First-principles data

BaLaAgTe3 in Cmcm by r2SCAN → cell volume V 840.5 Å³, number of formula units Z 4
Mg3PdGa2Al3 in P-62m by PET-MAD-S 1.6 (machine-learned potential) → cell volume V 159.3 Å³, number of formula units Z 1
Cd2ZnNAs in P21/m by r2SCAN → cell volume V (Z = 2) 180.0 Å³
SbF3 in Cmcm by HSE06+D3 → cell volume V 239.5 Å³, number of atoms in the cell 16
Cs3HgAsS in P63mc by r²SCAN+rVV10 → cell volume V 593.0 Å³, number of atoms in the cell 12
SbTe in P-3m1 by PBEsol → cell volume V (Z = 6) 372.9 Å³
LuBiO3 in R-3 by PET-OMat-S (machine-learned potential) → cell volume V (hexagonal axes, 30 atoms) 454.5 Å³
Sc4RuAu2Ga in R-3m by PBEsol → cell volume V (hexagonal axes) 432.4 Å³, number of formula units Z 3, volume per atom 18.02 Å³
BiNb2AsS4 in P-3m1 by PET-OMAD-S (machine-learned potential) → cell volume V 159.6 Å³, number of atoms in the cell 8
MnGaCl5 in C2/c by r²SCAN+U+rVV10 → cell volume V 726.6 Å³, number of atoms in the cell 28
Mn4Ni3Be5 in P-6m2 by r2SCAN → cell volume V 127.8 Å³, number of formula units Z 1
LaAgCdP2 in P3m1 by PBEsol → cell volume V 107.9 Å³, number of formula units Z 1
GaP in P42/mnm by GFN1-xTB (tight binding) → cell volume V 189.5 Å³, number of formula units Z 4
MgNi2Sn in Fm-3m by r2SCAN → cell volume V (16 atoms) 228.2 Å³, volume per atom 14.26 Å³
Ni2CuAl4 in R3m by MACE-MPA-0 (machine-learned potential) → cell volume V (hexagonal axes) 286.7 Å³, number of formula units Z 3, volume per atom 13.65 Å³
SrAuP in Cmcm by MS-B86bl → cell volume V 282.4 Å³, number of atoms in the cell 12, volume per atom 23.53 Å³
Al7P6Sb in R3m by HSE06 → cell volume V (hexagonal axes) 908.5 Å³, number of formula units Z 3
BaLuCuSe3 in Cmcm by HSE06 → cell volume V 609.2 Å³, number of atoms in the cell 24
W7Cr in C2/m by GFN1-xTB (tight binding) → cell volume V 263.8 Å³, number of formula units Z 2, volume per atom 16.49 Å³
TiZr2O6 in Immm by MACE-MPA-0 (machine-learned potential) → cell volume V (18 atoms) 194.1 Å³
Zn4S2SeTe in P-4m2 by LDA → cell volume V 174.1 Å³, number of formula units Z 1
LiNdGe in P-62m by r2SCAN → cell volume V (9 atoms) 201.8 Å³
WTe in P63/m by r²SCAN+rVV10 → cell volume V 327.4 Å³, number of formula units Z 6, volume per atom 27.28 Å³
ZrTi3O8 in Immm by r2SCAN → cell volume V 265.2 Å³, number of formula units Z 2